DFT results

Cr2La2NSi2 (C2/m) by r2SCAN → average spin moment per Cr atom including induced moments 2.76 μB
CrKSe4Sn (Pm) by r2SCAN+rVV10 → average spin moment per Cr atom including induced moments 3 μB
F6InMnSc (P312) by r2SCAN+U → average spin moment per Mn atom including induced moments 5 μB
CoF6SnZn (P312) by r2SCAN+U → average spin moment per Co atom including induced moments 3 μB
CrMnO6Sr2 (Fm-3m) by r2SCAN → average spin moment per Mn atom including induced moments 2.85 μB, average spin moment per Cr atom including induced moments 1.86 μB
AlMnO8W2 (P-1) by r2SCAN → average spin moment per Mn atom including induced moments 4.81 μB
Cr2RuV (F-43m) by r2SCAN → average spin moment per V atom including induced moments 0.93 μB
Br8CrCsGe2 (P-3) by r2SCAN+U+rVV10 → average spin moment per Cr atom including induced moments 3 μB
EuIrSi3 (I4mm) by r2SCAN+U → average spin moment per Eu atom including induced moments 6.9 μB
MnO8PdSr4 (Cmmm) by r2SCAN → average spin moment per Mn atom including induced moments 3.1 μB
GdP7 (P2_1/c) by r2SCAN → average spin moment per Gd atom including induced moments 7 μB
Ga2VMoO6 (C2/c) by r2SCAN+U → average spin moment per V atom including induced moments 2 μB, average spin moment per Mo atom including induced moments 3 μB
TiNiIn (P-62m) by r2SCAN → average spin moment per Ti atom including induced moments 0.41 μB
Ca2NiRh2 (Immm) by r2SCAN → average spin moment per Rh atom including induced moments 0.33 μB
Y2MgFe (P4/mmm) by r2SCAN → average spin moment per Fe atom including induced moments 1.81 μB
CrF5Sr (C2/c) by r2SCAN+U → average spin moment per Cr atom including induced moments 3 μB
CuLa2O6Pt (P2_1/c) by r2SCAN+U → average spin moment per Cu atom including induced moments 1 μB
LaMnNbO6Sr (Pc) by r2SCAN+U → average spin moment per Mn atom including induced moments 5 μB
CoWO3F2 (Cmcm) by r2SCAN+U → average spin moment per Co atom including induced moments 3 μB
europium(II) hydride (Pnma) by r2SCAN+U → average spin moment per Eu atom including induced moments 6.99 μB
vanadium digermanide (Fddd) by r2SCAN → average spin moment per V atom including induced moments 0.77 μB
Co3Li2MnO8 (C2/m) by r2SCAN+U → average spin moment per Mn atom including induced moments 3 μB
Ca2Ir2O7 (Fd-3m) by r2SCAN → average spin moment per Ir atom including induced moments 0.43 μB
AgF12P2 (P-1) by r2SCAN+rVV10 → average spin moment per Ag atom including induced moments 1 μB